Computed values

CeFeGe3 (I4mm), (001) surface; RPBE; dissociative adsorption barrier of gas-phase H<sub>2</sub> (RPBE) 0.37 eV; final-state energy E<sub>FS</sub> for H<sub>2</sub> dissociation (adjacent fragments, RPBE) -0.27 eV; transition-state energy E<sub>TS</sub> for dissociative adsorption of H<sub>2</sub> with the RPBE functional 0.37 eV